Computed values

ScHfAu2Ga2 (P-6m2, no. 187)
functional: r2SCAN
compression modulus: 126 GPa

Ca2LaCu (P4mm)
functional: r2SCAN
occupation n_5d per La atom: 2.6
mean energy of the filled lanthanum 5d states measured from the Fermi level: -1.34 eV
occupation n_4f per La atom: 0.1
mean energy of the filled lanthanum 4f states measured from the Fermi level: -1.25 eV
occupation n_3d per Cu atom: 9.7
mean energy of the filled copper 3d states measured from the Fermi level: -2.99 eV